Computed values

[revPBE] hcp zinc (space group P6₃/mmc, hexagonal): C66 = 51.0 GPa; vs measured: C66 67 GPa (hcp, single crystal, from (c11-c12)/2)